Computed values

According to r2SCAN+rVV10, C4H16Cl2N8NiS4 (space group I4) has an energy offset ΔE to the next same-spin valence band of 0.51 eV.

At the r2SCAN meta-GGA level, C on O's site next to Sc on Zr's site in monoclinic ZrO2 (space group P21/c) shows a metastable (5+/4+) defect level above the top of the valence band of 2.46 eV, a metastable (2+/+) defect level above the top of the valence band of 2.30 eV, a metastable (+/0) defect level above the top of the valence band of 2.65 eV, a metastable (0/-) defect level above the top of the valence band of 2.69 eV, a metastable (-/2-) defect level above the top of the valence band of 2.58 eV and a metastable (2-/3-) defect level above the top of the valence band of 2.40 eV.